{"compound": "Hf3TiO8", "space_group": "Cmmm", "method": "HSE", "remark": "doubtful: it includes the strain energy of another functional's geometry", "formation energy [eV per atom]": -3.37}
{"compound": "ordered RhSb0.25As0.75", "space_group": "Pm", "method": "r²SCAN", "formation energy [eV per atom]": -0.50}
{"compound": "tetrapotassium diphosphate", "space_group": "P63/mmc", "method": "r²SCAN", "formation energy [eV per atom]": -2.42, "expt.": "K4P2O7 (phase not stated): formation enthalpy = -3202 kJ/mol"}
{"compound": "CoPdZrO6", "space_group": "P21/c", "method": "r2SCAN+U", "formation energy [eV per atom]": -1.68}
{"compound": "cerium chromium sulfide (Ce5Cr2S12)", "space_group": "C2/m", "method": "r²SCAN", "formation energy [eV per atom]": -1.88}
{"compound": "CaZrN2", "space_group": "I41/amd", "method": "PET-MAD-S 1.6 (machine-learned potential)", "formation energy [eV per atom]": -1.71}
{"compound": "nickel zinc nitride (Ni34Zn12N11)", "space_group": "P4/mmm", "method": "r²SCAN", "formation energy [eV per atom]": -0.13}
{"compound": "lutetium yttrium aluminum oxide (Lu2YAlO6)", "space_group": "R-3", "method": "GGA-PBEsol", "formation energy [eV per atom]": -3.40}
{"compound": "BiAsS", "space_group": "Pnma", "method": "r2SCAN+D3(BJ)", "remark": "doubtful: it includes the strain energy of another functional's geometry", "formation energy [eV per atom]": -0.23}
{"compound": "AuNiS2", "space_group": "P63/mmc", "method": "GGA-PBEsol", "formation energy [eV per atom]": -0.28}
{"compound": "molybdenum germanide (Mo9Ge)", "space_group": "I41/a", "method": "r²SCAN", "formation energy [eV per atom]": 0.01}
{"compound": "Mo2CoB2", "space_group": "Immm", "method": "r²SCAN", "formation energy [eV per atom]": -0.46}
{"compound": "GaAl7P4As4", "space_group": "Cm", "method": "PET-MAD-S 1.6+D3(BJ) (machine-learned potential)", "formation energy [eV per atom]": -0.63}
{"compound": "Bi(HSO4)3", "space_group": "P63", "method": "r²SCAN", "formation energy [eV per atom]": -1.32}
{"compound": "KCo(SO4)2", "space_group": "P-1", "method": "r2SCAN+U", "formation energy [eV per atom]": -1.64}
{"compound": "EuAgP4O12", "space_group": "P21/c", "method": "r²SCAN", "formation energy [eV per atom]": -2.35}